Calculated properties

Formula  Symmetry  Theory  Field gradient Vzz (Na) [×10²¹ V/m²]  Field gradient's asymmetry (Na)  Quadrupole coupling size (Na) [MHz]  Highest NQR line (Na) [MHz]  Field gradient Vzz (Cd) [×10²¹ V/m²]  Field gradient Vzz (Br) [×10²¹ V/m²]
Na6CdBr2Cl6  No. 225  r²SCAN+rVV10  0.26  0.80  0.645  0.355  0.00  0.00